Computed values

## Fe2NiI6Br2 (P-3, no. 147)
r2SCAN+U+rVV10 results
effective mass of electrons: 4.50 m₀

## Au5Ag6Pt (Immm, no. 71)
r2SCAN results
real part of the dielectric constant at a wavelength of 633 nm: -12
imaginary part of the dielectric constant at a wavelength of 633 nm: 8.1

## hexagonal LaCu2(10-10) deposited on cubic NaF(100)
r2SCAN+rVV10 results
shortest interfacial contact distance: 2.21 Å
interfacial dipole shift: 1.76 eV

## In3Al2Sb5 (Cm)
PET-MAD-S 1.6+D3(BJ) (machine-learned potential) results
enthalpy of formation: -0.2 eV atom⁻¹

## Ca3GaN3 (P63/m)
r2SCAN results
mean onsite force constant of the calcium atoms: 124 N/m
mean onsite force constant of the gallium atoms: 291 N/m
mean onsite force constant of the nitrogen atoms: 166 N/m

## ZrSn2S3Se3 (P3m1, no. 156), at 2 GPa
rVV10 results
volume per atom: 24 A^3/atom

## PdGeS4 (P2/m, no. 10)
r2SCAN+D3(BJ) results
volumetric mass density: 4.366 g/cm^3
mean nearest-neighbor separation: 2.374 Å
a-axis lattice constant: 5.957 Å
unit-cell parameter b: 3.442 Å
lattice parameter c: 6.020 Å
angle between the a and c axes of the conventional cell: 108.7 degrees

## Ga2Te5 (I4/m, no. 87), temperature: 300
derived from AMSET without the carriers' screening of phonons (r2SCAN's bands fitted to HSE06's, with spin-orbit coupling), and from the phonons' Boltzmann equation (r2SCAN+rVV10) results
n-type zT_max at 600 K with κ_lat extrapolated from 300 K: 0.81

## amorphous O-Nb (28.6 at.% Nb, balance O), interstitial hydrogen (H_i), ⟨…⟩ over sites
HSE06 results
remark: this method failed its lab check; a learned potential made the glass; the carrier often lies away from the defect
(+1/0) donor level above the valence band: 4.01 eV
(+1/0) donor level below the conduction band: 0.31 eV

## InYSe2 (R-3m, no. 166)
HSE06 results
calculated band gap Eg: 1.2 eV

## FeC4PH12Br4 (F-43m, no. 216)
HSE06 results
calculated band gap Eg: 3.3 eV

## hexagonal TiZnO3, lithium-on-zinc substitution (LiZn), under the most favorable growth conditions for the defect
r2SCAN with HSE06 band edges results
formation energy (EF = Eg/2): 0.25 eV

## Y5Sb4Se (Immm, no. 71)
r2SCAN+rVV10 results
shear modulus: 44 GPa
tensile modulus: 108 GPa

## SnNiO3 (R-3, no. 148)
PBEsol results
remark: without LO-TO splitting
ω_max(Γ): 581 cm^-1

## YAl2B28 (P1)
r2SCAN shifted to the HSE06 gap results
calculated energy difference ΔE (absorption onset minus band gap): 0.13 eV
threshold energy for direct absorption of 10 per micrometer: 0.79 eV
optical absorption coefficient for vertical transitions at a wavelength of 589 nm: 8.3 per μm
limiting efficiency of a 0.5-micrometre-thick solar cell based on the direct absorption spectrum: 9.5 %

## MgSnTe2 (R-3m), electrons
HSE06 with spin–orbit coupling results
maximum power factor divided by relaxation time at room temperature with a Seebeck coefficient magnitude of at least 100 μV/K: 14 ×10¹⁰ W/(m K² s)

## In5CrSr (P4/mmm, no. 123)
r2SCAN results
principal EFG component Vzz at the Sr site: -1.40 ×10²¹ V/m²
Sr quadrupolar asymmetry parameter ηQ: 0.00
absolute value of eQV_zz/h at the strontium nucleus: 10.3 MHz
highest pure quadrupole resonance frequency of strontium: 1.72 MHz
principal EFG component Vzz at the Cr site: -0.77 ×10²¹ V/m²
Cr quadrupolar asymmetry parameter ηQ: 0.00

## Bi3(TeO6)(BO3) (P63), Te vacancy, in the growth that favours it most
r2SCAN with HSE06 band edges results
charge-state +4 formation energy (EF at the VB maximum): 3.38 eV
charge-state +3 formation energy (EF at the VB maximum): 4.24 eV
charge-state +1 formation energy (EF at the VB maximum): 6.12 eV
charge-state -1 formation energy (EF at the VB maximum): 7.81 eV
charge-state -2 formation energy (EF at the VB maximum): 9.37 eV
charge-state -3 formation energy (EF at the VB maximum): 11.21 eV

## In2ScY (P4/mmm, no. 123)
r2SCAN results
volume per atom: 24 A^3/atom

## Ta2Fe2LaSr3O12 (P1, no. 1)
r2SCAN+U shifted to the HSE06 gap results
n∞: 2.20
high-frequency dielectric constant: 4.84
RI at 589 nm: 2.26
birefringence Δn at long wavelengths: 0.129
birefringence (λ = 589 nm): 0.071
threshold energy for direct absorption of 1 per micrometer: 1.16 eV

## La6Sb3Se2S (C2/m, no. 12), +1.5% axial strain in the [010] direction
PBEsol results
remark: without LO-TO splitting
ω_max(Γ): 199 cm^-1

## V2TiBaO8 (C2/m, no. 12)
r2SCAN results
bulk/shear modulus ratio: 1.75
longitudinal elastic wave velocity (vl): 5.07 km s⁻¹
transverse speed of sound: 2.89 km s⁻¹
average acoustic velocity: 3.21 km s⁻¹
Debye temperature TD: 385 K
minimum lattice thermal conductivity: 0.98 W m-1 K-1

## Ta3CrBa4O12 (Im-3m, no. 229)
HSE06 results
max abs(m) in Cr atomic spheres: 2.38 Bohr magnetons
max abs(m) in Ta atomic spheres: 0.24 Bohr magnetons

## Ni2SiO4 (Imma, no. 74), neutral oxygen vacancy defect (VO)
r2SCAN+U results
change in total cell magnetization due to one vacancy: 0.00 Bohr magnetons